Calculated properties

r2SCAN with hybrid band edges gives the a-Zr₀.₈Nb₀.₂O₂.₁/4H-SiC heterojunction (remark: a learned potential made the glass) a hole tunneling barrier of 2.096 eV. r2SCAN with HSE06 band edges predicts that the a-HfO₂–Ba₃Ag interface (remark: a learned potential made the glass; doubtful) has a p-type Schottky barrier height of 4.61 eV.